Simulation summary

Ge2Sb2STe4 (Cm) was studied in PET-OMAD-S (machine-learned potential), where its volume of the unit cell (18 atoms) equals 513.8 Å³.
Ca13Nb3Si8O36 (P1) was studied in r²SCAN, where its cell volume V equals 778.8 Å³ and its number of formula units Z equals 1.
Within r²SCAN, the potassium vanadium oxide KV3O8 (P21/m) is found to have a cell volume (Z = 2) of 319.4 Å³ and a volume per atom of 13.31 Å³.
the barium zirconium molybdenum oxide Ba12Zr9Mo2O36 (Cmmm) was studied in r²SCAN, where its conventional cell volume (118 atoms) equals 1763 Å³ and its volume per atom equals 14.94 Å³.
Within LDA, Al5P2As2Sb (R3m) is found to have a unit cell volume (hexagonal axes) of 679.8 Å³ and a number of formula units Z of 3.
Within PBEsol, Ba2CaB2O6 (C2/m) is found to have a unit cell volume (Z = 2) of 297.8 Å³ and a volume per atom of 13.54 Å³.
ordered Ge0.5Si0.5 (R-3m) was studied in r²SCAN, where its unit cell volume (hexagonal axes, 12 atoms) equals 256.1 Å³.
Within r²SCAN+U, the strontium iron oxide SrFeO3 (P63/mmc) is found to have a volume of the conventional unit cell (Z = 6) of 354.0 Å³.
Within PET-OMat-S (machine-learned potential), Ba3SrHf2S8 (C2) is found to have a volume of the conventional unit cell of 870.0 Å³, a number of formula units Z of 2 and a volume per atom of 31.07 Å³.
RbTiBr3 (Cmcm) was studied in r²SCAN+rVV10, where its unit-cell volume equals 597.0 Å³, its number of formula units Z equals 4 and its volume per atom equals 29.85 Å³.
Within r²SCAN, the sodium palladium silicide NaPd2Si2 (I4/mmm) is found to have a volume of the conventional unit cell of 168.6 Å³ and a number of formula units Z of 2.
Within PET-MAD-S 1.6 (machine-learned potential), the indium bromide InBr (Pm-3m) is found to have a cell volume V of 62.93 Å³ and a number of formula units Z of 1.
Within r²SCAN+rVV10, the tin oxide Sn2O (P42/mcm) is found to have a unit cell volume of 122.1 Å³ and a number of formula units Z of 2.
Within r²SCAN+rVV10, CuGaGeP3 (P1) is found to have a volume of the unit cell of 896.6 Å³ and a number of atoms in the cell of 48.
La3YO6 (P3m1) was studied in SevenNet-0 (machine-learned potential), where its volume of the conventional unit cell equals 159.4 Å³ and its number of atoms in the cell equals 10.
Within BLYP, Si2BGe (C2/m) (remark: doubtful: a label or description may not fit the structure that was computed) is found to have a unit cell volume (Z = 2) of 159.1 Å³.